DFT results

beta-BeO; GGA-PBE; total spin moment 0.00 μB/formula unit
rhombohedral NdMgPO (#166); HLE16 (remark: another spin order may be lower); net moment 3.00 μB/formula unit
L11 CoPt (#166); r²SCAN; total spin moment 2.2 μB per formula unit
Ca2LaPt (Cmcm); r²SCAN; total spin moment per formula unit 0.5 μB